Calculations on KNa2NiO2 [#14] with r²SCAN shifted to the HSE06 gap yield a real part of the refractive index for E ∥ b at 589 nm of 1.76, a refractive index (589 nm, 8° from c) of 1.77 and a refractive index n for 589 nm light polarised nearly normal to the b–c plane of 1.82.
Calculations on Sc2ZrTaN5 [#36] with r²SCAN yield a volumetric mass density of 6.94 g/cc, a formation energy ΔE_cp relative to the most competing phases of 42 meV per atom and a cohesion energy of 6.85 eV/atom.
Calculations on LaAgZn2Al [#44] with r²SCAN yield a La 5d contribution to N(E_F) in states per eV per La atom of 1.25, a La 4f contribution to N(E_F) in states per eV per La atom of 0.091, an Ag 4d contribution to N(E_F) in states per eV per Ag atom of 0.055, a Zn 3d contribution to N(E_F) in states per eV per Zn atom of 0.011 and an Al 3p contribution to N(E_F) in states per eV per Al atom of 0.51.
With r²SCAN, we obtain for ordered In0.5Al0.5As0.5P0.5 [#17] (remark: without LO-TO splitting) a top zone-centre optical mode of 392 1/cm.
With AMSET without the carriers' screening of phonons (r²SCAN's bands fitted to HSE06's, with spin-orbit coupling), we obtain for sulvanite copper niobium selenide an AMSET-calculated hole mobility μ_h at 600 K of 125 cm²/(V s), an AMSET-calculated p-type power factor maximized over carrier concentration at 600 K of 31.8 μW/(cm K²), a Seebeck coefficient calculated with AMSET at 600 K and a hole concentration of 10¹⁹ cm⁻³ of 438 μV/K, a peak p-type ZT at 600 K with an assumed lattice thermal conductivity of 1.15, an AMSET-calculated p-type mobility at 600 K along the axis with the second-highest mobility of 125 cm²/(V s) and an inverse hole lifetime due to polar phonons in the impurity-free crystal at 600 K of 16.0 per ps.
With r²SCAN, we obtain for In2RuO6 [#13] a magnetization M of 0.00 μB/atom.
Calculations on ZrFe2Zn20 [Fd-3m] with r²SCAN yield a Zr 4d contribution to N(E_F) in states per eV per Zr atom of 0.67, a Fe 3d contribution to N(E_F) in states per eV per Fe atom of 0.96 and a Zn 3d contribution to N(E_F) in states per eV per Zn atom of 0.007.
Calculations on Th3Pd2Ge4 [C2/m] with r²SCAN yield an E_f of -0.92 eV/atom.
Calculations on CuTaO3 [#62] with r²SCAN yield an electric field gradient V_zz at Cu of 7.29 ×10²¹ V/m², a η_Q(Cu) of 0.71, an abs(C_Q) for Cu of 38.8 MHz, a Cu NQR frequency ν_NQR (highest line) of 21.0 MHz, an electric field gradient V_zz at Ta of -7.31 ×10²¹ V/m² and a η_Q(Ta) of 0.68.
Calculations on the (211) surface of BaCdPo2 [Pnma] with r²SCAN+rVV10 yield an E_vac − E_VBM of 4.68 eV.
With PBEsol+DMFT, we obtain for TiVPtS6 [#8] (-3% (010) biaxial strain, out-of-plane dimension fixed) a largest long-lived d-shell local moment in the paramagnetic state of 0.865 μB, a maximum short-time (τ = 0) d-shell moment of 1.908 μB and a quasiparticle mass enhancement of 1.772.
Calculations on Na4W5S20 [#1] with derived from HSE06, and from the study of doping limits (r²SCAN+rVV10, against HSE06's band edges) yield a doping-limit window width of 0.58 eV.
Calculations on K2NiH4 [#139] with PET-OMat-S (machine-learned potential) yield a Hill-averaged shear modulus G_H of 7.13 GPa, a Young's modulus (Voigt–Reuss–Hill average) of 18.49 GPa, a second-order elastic constant C11 of 27.11 GPa, a second-order elastic constant C12 of 10.54 GPa, a second-order elastic constant C13 of 7.65 GPa and a second-order elastic constant C33 of 30.03 GPa.
With r²SCAN, we obtain for Ca4Mg3 [#148] a density of states at the Fermi level of 0.92 per eV per atom.
Calculations on electrons in YMgCuP2 [P3m1] with HSE06 + spin-orbit coupling yield a S (300 K, doping 1e+18 cm⁻³) of -519 μV/K, a S (300 K, doping 1e+19 cm⁻³) of -322 μV/K, a S (300 K, doping 1e+20 cm⁻³) of -143 μV/K and a S (300 K, doping 1e+21 cm⁻³) of -50 μV/K.
Calculations on CuGa5S8 [#5] with r²SCAN yield a bulk-to-shear modulus ratio of 1.62, a speed of longitudinal sound waves of 4.97 km/s, a transverse sound velocity of 2.89 km/s, an average acoustic velocity of 3.21 km/s, a Debye temperature T_D of 348 K and a minimum phonon thermal conductivity of 0.79 W/(m·K).
Calculations on Rb3ScTh2Te6 [C2/m] with r²SCAN+rVV10 yield a ⟨V_Bader⟩(Rb) of 29.3 Å³, a ⟨V_Bader⟩(Sc) of 13.0 Å³, a ⟨V_Bader⟩(Th) of 25.3 Å³ and a ⟨V_Bader⟩(Te) of 47.7 Å³.
With r²SCAN+U, we obtain for CuMn2Fe3(PO4)6 [#1] an elastic modulus c45 of 8.9 GPa, an elastic modulus c46 of 1.6 GPa and an elastic modulus c56 of -13.2 GPa.
Calculations on D019 WIr3(0001) surface (terminated by WIr3 over WIr3) with r²SCAN yield a directionally averaged tensile surface stress of 4.9 N/m.
Calculations on diffusion of interstitial chlorine in cadmium telluride (CdTe) (singly positive) with r²SCAN yield an E_m (3D) of 0.56 eV.
Calculations on B2 VRu [#221] with r²SCAN yield a local magnetic moment on V of 0.93 μB and a local magnetic moment on Ru of -0.21 μB.
Calculations on Mg_In in CuMg2InS4 [#121] (growth conditions most conducive to defect formation) with r²SCAN with HSE06 band edges (remark: further charges may be stable) yield an E_form (E_F at midgap) of 0.45 eV.
Calculations on the (110) surface of MgCrO4 [C2/m] (ending in half a plane of O over half a plane of O and Cr, from the bulk band edges) with HSE yield a conduction band minimum below the vacuum level of 5.60 eV.
With rVV10, we obtain for CdI2-type vanadium diiodide (+1.5% uniaxial deformation along [1-100]) a lowest optical-branch frequency at the BZ center (negative for an imaginary mode) of 87.28 1/cm.